Sr2AsO4Br in Pbcm, no. 57 / r2SCAN shifted to the HSE06 gap / a-axis refractive index at 589 nm 1.81 / refractive index along the b axis at 589 nm 1.78 / c-axis refractive index at 589 nm 1.79
PbCsPO4 in Pnma, no. 62 / DFT (r2SCAN) / hull distance 0.0 meV per atom / energy of cohesion 4.82 eV per atom / theoretical density 5.63 g/cm³ / SOC-corrected formation energy -2.167 eV per atom
a-Sc13.6Hf12.9Zr10.3O55.6N7.6 / DFT (r2SCAN) (remark: a learned potential made the glass) / total dielectric constant (electronic + ionic) 23.3
MgZn2O3 in Cc / DFT (r2SCAN) / dimensionless Fröhlich coupling strength for electrons 0.993 / polaron binding energy for electrons 74 meV / polaronic electron mass 0.33 mₑ / Frohlich coupling strength for holes 2.93 / polaron binding energy Ep (holes) 226 meV / effective mass of the hole polaron 4.0 mₑ
Sn3Au2Sr in C2/m, no. 12 / DFT (r2SCAN) / plasma energy ħω_p 4.07 eV / rms band velocity at the Fermi level 7.08 ×10⁵ m/s / ρ0 × λ 22.1 ×10⁻¹⁶ Ω m² / smallest principal plasma frequency 3.09 eV / ħω_p (max) 5.02 eV / ρ0λ along the best axis 15.0 ×10⁻¹⁶ Ω m²
Ni12Co17 in I-43m, no. 217 / r2SCAN + SOC / Ni orbital moment for magnetization along the a axis 0.048 μ_B
Mg2Ca3 in Fdd2, no. 43 / DFT (r2SCAN) / dNN(Ca–Mg) 3.41 Å
Al4IrRuNi2 in R-3m, no. 166 / DFT (r2SCAN) / theoretical density 8.51 g/cm³ / incompressibility K 198 GPa